PtIrTiMg [No. 119] | r2SCAN | Ti 3d orbital occupancy per atom 2.9 | titanium 3d band centre (filled states only, Fermi level at zero) -2.90 eV | Ir 5d orbital occupancy per atom 8.2 | iridium 5d band centre (filled states only, Fermi level at zero) -3.13 eV | Pt 5d orbital occupancy per atom 9.0 | platinum 5d band centre (filled states only, Fermi level at zero) -4.24 eV
Hf2ZnN [R-3m], +2.4% biaxial strain in the (0001) plane, other dimensions held | PET-OMat-S (machine-learned potential) | strain energy 18.64 meV per atom | avg. in-plane stress (+ = tension) 7.607 GPa
RhSr₂SbO₆ [No. 14], nitrogen incorporated on the oxygen sublattice (N_O), 4e site, x = 0.32, y = 0.01, z = 0.26, in the growth limit that most favours the defect | r²SCAN with HSE06 band edges (remark: further charges may be stable) | formation energy at the VBM for charge state 0 3.36 eV | formation energy at the VBM for charge state -1 5.06 eV
MoO3 [Cmcm] | GW (G0W0 from r²SCAN) | computed bandgap energy 0.68 eV [measured: MoO3 (α, orthorhombic): band gap 3.0 eV (bulk, approximate value)]
Ga₄Sr₃ [No. 71] | r2SCAN | absorption cross section per particle volume (C_abs/V) for a small sphere immersed in water, 400 to 700 nm 19 μm²/μm³ | absorption cross section per particle volume (C_abs/V) for a small sphere immersed in water, 700 to 1350 nm 6.2 μm²/μm³
10.6BaO-42.3Bi₂O₃-47.1SiO₂ glass (mol%) | r²SCAN+rVV10 (remark: a learned potential made the glass; this method failed its lab check; its conductivities tend to be low) | harmonic (Allen-Feldman) thermal conductivity at 100 K 0.267 W/(m K) | harmonic (Allen-Feldman) thermal conductivity at 150 K 0.339 W/(m K) | harmonic (Allen-Feldman) thermal conductivity at 200 K 0.388 W/(m K) | harmonic (Allen-Feldman) thermal conductivity at 250 K 0.422 W/(m K) | harmonic (Allen-Feldman) thermal conductivity at 400 K 0.479 W/(m K) | harmonic (Allen-Feldman) thermal conductivity at 500 K 0.498 W/(m K)
LaCa₂SrSe₄ [No. 10] | r²SCAN+rVV10 | shear modulus 35.3 GPa | elastic modulus 87.6 GPa | Poisson's ratio 0.24 | crystal density 4.73 g/cm3 | bulk modulus B 56.6 GPa | universal elastic anisotropy (A_U) 0.96
Mg₄Rb₂KCsP₄ [No. 107], biaxially strained by +2% in the (100) plane | PBEsol | lowest optical-branch frequency at the BZ center (negative for an imaginary mode) 58.28 cm-1 | ε_∞ (isotropic average) 6.391 | static refractive index n(0) averaged over directions 2.528
Na2YAcF8 [I-4m2] | r2SCAN | electron effective mass for density of states calculations 0.57 m_0 | effective density of states for electrons at T = 300 K 1.1e+19 cm^-3 | gap to the next-higher conduction band 0.80 eV | hole effective mass m_p* 4.3 m_0 | density of states effective mass of holes 6.6 m_0 | effective density of states at the valence band edge at 300 K 4.3e+20 cm^-3
In₄K [No. 139] | HSE06 | lowest optical-branch frequency at the BZ center (negative for an imaginary mode) 39.20 cm-1
Pd₂BaS₄ [No. 11] | r2SCAN | phonon frequency ω of the mode with the highest Raman intensity 173 cm-1 | area fraction of the most intense Raman line in per cent 23 | differential Raman cross section per unit volume of the strongest line 3000 ×10⁻⁹ per cm per sr | differential Raman cross section per unit volume summed over all lines 13000 ×10⁻⁹ per cm per sr | Tr(ε_∞)/3 8.98
La₂OC₂N₄ [No. 15] | r2SCAN | elastic stiffness constant C46 6.8 GPa
lanthanum orthoantimonate [No. 14], interstitial hydrogen atom (Hᵢ) | DD-RSH-CAM | trap level E_t − E_v (+1/-1) 5.12 eV | trap depth E_c − E_t (+1/-1) 1.44 eV
Sn₂Cu [No. 225] | r2SCAN | volume 22.1 A^3/atom
LiHfF5 [C2/c] | r2SCAN | shortest Li–F bond length 1.84 Å | shortest Hf–F bond length 1.98 Å
chalcopyrite magnesium silicon arsenide, (116) facet | r²SCAN+rVV10 | E_surf 0.97 J m-2